Calculated properties

According to PET-OMAD-S (machine-learned potential), orthorhombic TiPtSiGe (Pmc2₁, orthorhombic) (remark: doubtful: it relaxed to a cell whose proportions differ from the given one's by over 8%) has a volume of the conventional unit cell of 123.5 Å³ and a number of formula units Z of 2.
At the r2SCAN+rVV10 level, C8H8BrClO (P21/c) shows a volume of the conventional unit cell (Z = 4) of 840.6 Å³ and a volume per atom of 11.06 Å³.
At the MACE-MPA-0+D3(BJ) (machine-learned potential) level, aluminum antimonide shows a unit cell volume (Z = 4) of 231.4 Å³.
According to r²SCAN, YCu2Sn (Fm-3m) has a unit-cell volume of 286.6 Å³ and a number of atoms in the cell of 16.
At the PBEsol level, tetragonal Au₄Ag₄Pb (I4/mmm, tetragonal) shows a unit-cell volume of 322.3 Å³, a number of atoms in the cell of 18 and a volume per atom of 17.90 Å³.
At the LDA level, H5As3O10 (P-1) shows a unit cell volume (18 atoms) of 172.7 Å³ and a volume per atom of 9.592 Å³.
At the r²SCAN level, rhombohedral LiSbS₂ (R-3, rhombohedral) shows a unit-cell volume (hexagonal axes) of 1602 Å³ and a number of atoms in the cell of 72.
At the PET-OMat-S (machine-learned potential) level, orthorhombic LiH₂OBr (Cmcm, orthorhombic) shows a unit-cell volume of 515.5 Å³ and a number of formula units Z of 8.
According to r2SCAN+rVV10, monoclinic BaIn₂BiSb (Pm, monoclinic) has a volume of the unit cell (Z = 4) of 680.6 Å³ and a volume per atom of 34.03 Å³.
At the MACE-MPA-0 (machine-learned potential) level, Sc3In3SnSe8 (R-3m) shows a cell volume V (hexagonal axes, 45 atoms) of 1251 Å³.
According to PET-OMat-S (machine-learned potential), trigonal Mn₃Ni₂Cu (P3m1, trigonal) has a volume of the unit cell of 65.44 Å³, a number of formula units Z of 1 and a volume per atom of 10.91 Å³.
According to r²SCAN, Al3P2As (P-3m1) has a unit cell volume (Z = 1) of 100.4 Å³.